DFT results

| Crystal | Symmetry | Method | Result |
|---|---|---|---|
| orthorhombic scandium selenide Sc2Se3 | Pnma | HISS | mean electron effective mass 0.36 m_e |
| triclinic thallium zinc tin chloride Tl2ZnSnCl6 | P1 | r2SCAN+rVV10 shifted to the HSE06 gap | refractive index at 589 nm (at 23° from c) 2.03; refractive index at 589 nm (at 20° from a) 2.11; refractive index at 589 nm (at 60° from b) 2.12 |